We ran r²SCAN on TaCoNiZn (space group F-43m) and found that its calculated bandgap energy is 0.0 eV.